DFT results

PtGaIrTeS2 (#4), (010) facet by DFT (r2SCAN) => E_surf 0.92 J m-2